Calculated properties

| formula | symmetry | method | remark | result |
|---|---|---|---|---|
| GaIn₃N₂As₂ | Cm, No. 8 | GGA-PBEsol | - | unit cell volume 314.6 Å³; number of atoms in the cell 16; volume per atom 19.66 Å³ |
| Cr₂HfN | P4/nmm, No. 129 | r²SCAN | - | cell volume (8 atoms) 94.60 Å³ |
| Rb6BiAs | P4/mmm | PBE+D3(BJ) | - | unit cell volume 325.4 Å³; number of atoms in the cell 8 |
| MgHf₄N₂O | P6̄m2, No. 187 | MS0 | - | volume of the unit cell (Z = 1) 114.0 Å³ |
| InSn | Fddd | HSE | - | unit cell volume 432.1 Å³; number of atoms in the cell 16 |
| Li2BrO2(ClO2) | Cm | r²SCAN+rVV10 | - | volume of the unit cell (16 atoms) 248.2 Å³ |
| WNa₂O₄ | Pbcn, No. 60 | r²SCAN+rVV10 | - | unit cell volume (Z = 4) 353.4 Å³; volume per atom 12.62 Å³ |
| Li6ZnCl8 | Fm-3m | MACE-MPA-0 (machine-learned potential) | - | cell volume V 1111 Å³; number of atoms in the cell 60 |
| AlB₇N₈ | Imm2, No. 44 | GFN1-xTB (tight binding) | doubtful: it relaxed to a cell whose proportions differ from the given one's by over 8% | cell volume (32 atoms) 339.3 Å³ |
| Al₉InMg₅Te₂₀ | P1, No. 1 | r²SCAN+rVV10 | - | unit cell volume (35 atoms) 1133 Å³; volume per atom 32.37 Å³ |
| PtMnP | P6̄2m, No. 189 | MACE-MPA-0 (machine-learned potential) | - | conventional cell volume (Z = 3) 130.1 Å³ |
| K₂PtN₃O₆Cl₃ | P2₁/m, No. 11 | r²SCAN+rVV10 | - | unit cell volume 514.8 Å³; number of formula units Z 2; volume per atom 17.16 Å³ |
| ScSn₂SbS₅ | R3m, No. 160 | r²SCAN+rVV10 | - | unit cell volume (hexagonal axes, 27 atoms) 674.8 Å³ |
| InAl2N3 | Imm2 | r²SCAN+D3(BJ) | - | volume of the conventional unit cell (12 atoms) 141.6 Å³ |
| Hg₂TeI₂ | Cc, No. 9 | HSE | - | unit-cell volume 823.4 Å³; number of atoms in the cell 20; volume per atom 41.17 Å³ |
| TiLiKO₃ | C2/c, No. 15 | r²SCAN | - | unit cell volume (24 atoms) 300.2 Å³ |
| SnAu₂GeBr₆ | R3̄, No. 148 | r²SCAN | doubtful: the cell's symmetry or starting geometry may have kept it from a lower structure | volume of the unit cell (hexagonal axes, 30 atoms) 917.5 Å³ |
| Zn₃SiGe₂P₆ | C2, No. 5 | PET-MAD-S 1.6+D3(BJ) (machine-learned potential) | - | volume of the conventional unit cell 462.9 Å³; number of atoms in the cell 24 |
| Be₅Ni₄Co | R3̄m, No. 166 | r²SCAN | - | unit cell volume (hexagonal axes, Z = 3) 258.0 Å³ |
| CdTiMg₂ | P4/mmm, No. 123 | r²SCAN | not the ground state | unit cell volume 80.33 Å³; number of atoms in the cell 4 |
| VNi2Al2Ga | I4/mmm | GGA-PBEsol | - | cell volume (24 atoms) 297.6 Å³ |
| ZnMgTe₂ | P4̄m2, No. 115 | PBEsol+D3(BJ) | - | volume of the conventional unit cell 117.6 Å³; number of formula units Z 1 |
| Mn3AlN | Pm-3m | r²SCAN | - | cell volume (Z = 1) 60.85 Å³ |
| WTa | Cmmm, No. 65 | MACE-MPA-0 (machine-learned potential) | - | volume of the unit cell (4 atoms) 67.95 Å³ |